We ran PBEsol+DMFT on Hf3N6Ti2Zr (P-6m2) and found that its largest lasting moment of a d shell in the paramagnet is 0.061 μB, its largest instantaneous moment of a d shell is 1.401 μB and its mass enhancement of the quasiparticles is 1.063.
When GeLa2Rh3 (P63/mmc) is calculated with PBEsol+DMFT, the largest lasting moment of a d shell in the paramagnet is 0.051 μB, the largest instantaneous moment of a d shell is 1.221 μB and the mass enhancement of the quasiparticles is 1.070.
We ran PBEsol+DMFT on Ni3Sb2 (Ibam) (on the lattice of Pd3Sb2) and found that its largest lasting moment of a d shell in the paramagnet is 0.099 μB, its largest instantaneous moment of a d shell is 1.003 μB and its mass enhancement of the quasiparticles is 1.478.
We ran PBEsol+DMFT on ZrTiV10 (C2/m) and found that its largest lasting moment of a d shell in the paramagnet is 0.682 μB, its largest instantaneous moment of a d shell is 2.029 μB and its mass enhancement of the quasiparticles is 1.409.
When Y3Co2Ga (P4/mmm) is calculated with PBEsol+DMFT, the largest lasting moment of a d shell in the paramagnet is 0.478 μB, the largest instantaneous moment of a d shell is 1.490 μB and the mass enhancement of the quasiparticles is 1.849.
When a zirconium dopant on a tantalum site in AlCo2Ta (Fm-3m) (1 in every 8 substituted) is calculated with PBEsol+DMFT, the largest lasting moment of a d shell in the paramagnet is 0.517 μB and the largest instantaneous moment of a d shell is 1.463 μB.
We ran PBEsol+DMFT on Mn3Si (Fm-3m) and found that its largest lasting moment of a d shell in the paramagnet is 2.222 μB and its largest instantaneous moment of a d shell is 2.698 μB.
We ran PBEsol+DMFT on PtTe6V2 (C2/m) and found that its largest lasting moment of a d shell in the paramagnet is 1.457 μB, its largest instantaneous moment of a d shell is 2.297 μB and its mass enhancement of the quasiparticles is 2.524.
When FeSbO4 (I41md) is calculated with PBEsol+DMFT, the largest lasting moment of a d shell in the paramagnet is 4.694 μB and the largest instantaneous moment of a d shell is 4.722 μB.
When Co2Pt (Cmcm) (-3.6% uniaxial strain along [100], other dimensions held) is calculated with PBEsol+DMFT, the largest lasting moment of a d shell in the paramagnet is 0.865 μB, the largest instantaneous moment of a d shell is 1.652 μB and the mass enhancement of the quasiparticles is 2.137.
When PdF2-type cobalt difluoride is calculated with PBEsol+DMFT (remark: not the ground state), the largest lasting moment of a d shell in the paramagnet is 2.930 μB and the largest instantaneous moment of a d shell is 2.941 μB.
When CrSbSe (P213) is calculated with PBEsol+DMFT, the largest lasting moment of a d shell in the paramagnet is 3.518 μB and the largest instantaneous moment of a d shell is 3.711 μB.
We ran PBEsol+DMFT on a nickel dopant on a hafnium site in hafnium trisulphide (P21/m) (1 in every 8 substituted) and found that its largest lasting moment of a d shell in the paramagnet is 0.067 μB and its largest instantaneous moment of a d shell is 0.987 μB.
We ran PBEsol+DMFT on Hf substituting for Ba in BaNiO3 (P63mc) (1 in 6) and found that its largest lasting moment of a d shell in the paramagnet is 0.738 μB and its largest instantaneous moment of a d shell is 1.284 μB.
We ran PBEsol+DMFT on Mg2La2Pd (I4/mmm) and found that its largest lasting moment of a d shell in the paramagnet is 0.018 μB, its largest instantaneous moment of a d shell is 0.759 μB and its mass enhancement of the quasiparticles is 1.003.
When Ru2HfGe2 (I4/mmm) is calculated with PBEsol+DMFT, the largest lasting moment of a d shell in the paramagnet is 0.052 μB, the largest instantaneous moment of a d shell is 1.441 μB and the mass enhancement of the quasiparticles is 1.076.
When a neutral Mn vacancy (site 2 of 2) in LaMn4Se8 (R-3m) (26-atom cell) is calculated with PBEsol+DMFT, the largest lasting moment of a d shell in the paramagnet is 3.277 μB and the largest instantaneous moment of a d shell is 3.506 μB.
When a molybdenum dopant on a nickel site in L12 MnNi3 (doped with 8.33% molybdenum) is calculated with PBEsol+DMFT, the largest lasting moment of a d shell in the paramagnet is 3.225 μB and the largest instantaneous moment of a d shell is 3.461 μB.
We ran PBEsol+DMFT on CrN4Ta4W3 (I4mm) and found that its largest lasting moment of a d shell in the paramagnet is 0.134 μB, its largest instantaneous moment of a d shell is 1.842 μB and its mass enhancement of the quasiparticles is 1.057.
We ran PBEsol+DMFT on AgNi2S4V (P-42m) (+1% (001) biaxial strain) and found that its largest lasting moment of a d shell in the paramagnet is 0.426 μB, its largest instantaneous moment of a d shell is 1.767 μB and its mass enhancement of the quasiparticles is 1.878.
When CrN5VW3 (R3m) (under an applied pressure of 3 GPa) is calculated with PBEsol+DMFT (remark: not the ground state), the largest lasting moment of a d shell in the paramagnet is 2.677 μB and the largest instantaneous moment of a d shell is 2.935 μB.
When Ir2MoTi3 (Cmmm) is calculated with PBEsol+DMFT, the largest lasting moment of a d shell in the paramagnet is 0.044 μB, the largest instantaneous moment of a d shell is 1.706 μB and the mass enhancement of the quasiparticles is 1.073.
When the (110) facet of NiPt3 (Pmmm) (4.4 Å thick film) is calculated with PBEsol+DMFT, the largest lasting moment of a d shell in the paramagnet is 0.642 μB and the largest instantaneous moment of a d shell is 1.069 μB.
When a carbon dopant on a nitrogen site in Ga2NV3 (P4132) (1 in every 4 substituted) is calculated with PBEsol+DMFT, the largest lasting moment of a d shell in the paramagnet is 0.240 μB and the largest instantaneous moment of a d shell is 1.845 μB.